Simulation summary

According to PET-OMat-S (machine-learned potential), Ga5Al3N8 (P3m1) has a conventional cell volume of 181.2 Å³ and a number of formula units Z of 1. According to PET-OMat-S (machine-learned potential), CoAu2Ga2 (P3m1) has a unit-cell volume of 85.72 Å³ and a number of formula units Z of 1. According to r2SCAN, Ta3Re7 (P3m1) has a unit cell volume of 157.7 Å³, a number of formula units Z of 1 and a volume per atom of 15.77 Å³. At the rev-vdW-DF2 level, Mo2SeTe3 (P3m1) shows a unit cell volume of 144.3 Å³, a number of atoms in the cell of 6 and a volume per atom of 24.05 Å³. According to PBEsol, SrCa5Sn10 (Amm2) has a cell volume of 888.0 Å³, a number of formula units Z of 2 and a volume per atom of 27.75 Å³. According to PET-MAD-S 1.6 (machine-learned potential), cadmium germanium diphosphide chalcopyrite has a volume of the unit cell of 360.0 Å³, a number of atoms in the cell of 16 and a volume per atom of 22.50 Å³. According to r2SCAN, SrAg2P2 (I4/mmm) has a cell volume V (10 atoms) of 201.3 Å³. At the rVV10 level, Sc3BiSeTe5 (Cm) shows a conventional cell volume of 620.7 Å³ and a number of atoms in the cell of 20. According to r²SCAN+rVV10, Ba2LaAu (P4mm) has a conventional cell volume of 166.5 Å³ and a number of atoms in the cell of 4. At the PBEsol level, AgSbO3 (silver metaantimonate) (C2/m) shows a conventional cell volume (Z = 4) of 280.5 Å³. At the PBEsol level, CuGaTe2 (copper gallium ditelluride) (P3m1) shows a volume of the conventional unit cell (4 atoms) of 107.8 Å³. According to SevenNet-l3i5 (machine-learned potential), NaF3 (R-3m) has a conventional cell volume (hexagonal axes) of 192.8 Å³, a number of atoms in the cell of 12 and a volume per atom of 16.07 Å³. At the PBE+D3(BJ) level, Re3Se4Cl (P-1) shows a unit cell volume of 349.0 Å³ and a number of atoms in the cell of 16. According to r2SCAN, CaAl2Si2-type BaCd2As2 (P-3m1) has a unit cell volume (Z = 1) of 138.5 Å³ and a volume per atom of 27.70 Å³. According to PBE, Zr10Al3Sn3 (P-62m) has a volume of the conventional unit cell (Z = 1) of 351.7 Å³ and a volume per atom of 21.98 Å³. At the MACE-MPA-0 (machine-learned potential) level, Ti2TaSn (Fm-3m) shows a cell volume (Z = 4) of 273.1 Å³.